Simulation summary

## Bi2SbAsSe2Te4 (space group Pm, #6)
r2SCAN0 results
remark: doubtful: it includes the strain energy of another functional's geometry
ΔE_mix vs. P2/m BiSbSeTe2 and P2/m BiAsSeTe2: -1.450 meV atom⁻¹

## Zn4RuY5 (space group P4/mmm, #123)
r²SCAN results
zz component of the Ru electric-field-gradient tensor in its principal axis system: 3.56 ×10²¹ V/m²
ηQ(Ru): 0.00
magnitude of the Ru quadrupole coupling constant: 39.6 MHz
highest NQR transition frequency for Ru: 11.9 MHz

## Sr2Ag2PSb (space group P-6m2), at 0.5 GPa
r²SCAN results
N(E) within ~0.2 eV of EF: 0.012 states/eV per atom

## CrZrGe (space group P-62m, #189)
r²SCAN results
on-site magnetic moment m_Zr: -0.37 Bohr magnetons
on-site magnetic moment m_Cr: 2.57 Bohr magnetons